Calculated properties

crystal	symmetry	theory	electron-phonon coupling constant λ (r2SCAN)
SrSn$_3$	P4mm, No. 99	linear response in r2SCAN	0.74